Calculated properties

compound	space group	case	expt.	method	result
nitrogen(IV) oxide	#1	no spin	NO2 (solid, Im-3): density 1.979 g/cm³ (78 K)	r2SCAN+rVV10	ρ_calc 2.01 g/cc; cohesive energy per atom 3.64 eV/atom
lanthanum polyphosphate	#14	-	LaP3O9 (amorphous): density 3.26 g/cm³ (melt-quenched glass)	r2SCAN	ρ_calc 3.43 g/cc; ΔE vs. competing phases 7 meV per atom; cohesive energy per atom 5.77 eV/atom
elemental bromine	#64	-	density 4.2 g/cm³ (orthorhombic, 0 K), cohesive energy 1.22 eV per atom (solid, heat of sublimation)	r2SCAN+rVV10	ρ_calc 4.35 g/cc; ΔE vs. competing phases 0 meV per atom; cohesive energy per atom 1.48 eV/atom
Al4Re2Eu	#139	-	-	r2SCAN	ρ_calc 8.99 g/cc; ΔE vs. competing phases 51 meV per atom; cohesive energy per atom 4.86 eV/atom; N(E_F) 0.39 per eV per atom
Be2CaP2	#164	-	-	r2SCAN+rVV10	ρ_calc 2.51 g/cc; cohesive energy per atom 4.28 eV/atom
Ta2BaTl2O7	#139	-	-	r2SCAN+rVV10	ρ_calc 9.28 g/cc; ΔE vs. competing phases -8 meV per atom; cohesive energy per atom 6.32 eV/atom
LiFeP	P4/nmm	-	-	r2SCAN	ρ_calc 3.70 g/cc; ΔE vs. competing phases -35 meV per atom; cohesive energy per atom 3.81 eV/atom; N(E_F) 0.11 per eV per atom
Mn4Na3Te6	#12	-	density 3.952 g/cm³ (single crystal, X-ray density, single-crystal X-ray diffraction)	r2SCAN	ρ_calc 4.44 g/cc; ΔE vs. competing phases 33 meV per atom; cohesive energy per atom 3.04 eV/atom; N(E_F) 0.30 per eV per atom
zinc fluorozirconate	#148	-	-	r2SCAN+U	ρ_calc 3.82 g/cc
Fe2TiSiB	#63	-	-	r2SCAN	ρ_calc 5.50 g/cc; ΔE vs. competing phases 391 meV per atom; cohesive energy per atom 5.20 eV/atom; N(E_F) 0.50 per eV per atom
KTeO2F	Cm	-	-	r2SCAN	ρ_calc 3.78 g/cc; ΔE vs. competing phases 119 meV per atom; cohesive energy per atom 3.65 eV/atom
BiAlO3	Cm	-	BiAlO3 (perovskite, R3c): density 8.201 g/cm³ (from unit-cell volume)	vdW-DF3-opt2	ρ_calc 7.91 g/cc; ΔE vs. competing phases 30 meV per atom
NiMoP2	#194	-	-	r2SCAN	ρ_calc 6.72 g/cc; ΔE vs. competing phases -30 meV per atom; cohesive energy per atom 4.89 eV/atom; N(E_F) 0.26 per eV per atom
BeCN2	#115	-	-	r2SCAN	ρ_calc 3.36 g/cc; ΔE vs. competing phases 254 meV per atom; cohesive energy per atom 5.59 eV/atom
Ce4Li2N4S3	#166	-	-	r2SCAN+rVV10	ρ_calc 5.47 g/cc; ΔE vs. competing phases 2 meV per atom; cohesive energy per atom 5.66 eV/atom
Al3Cu2NiLu3	#189	-	-	r2SCAN	ρ_calc 8.28 g/cc; ΔE vs. competing phases -5 meV per atom; cohesive energy per atom 4.57 eV/atom; N(E_F) 0.62 per eV per atom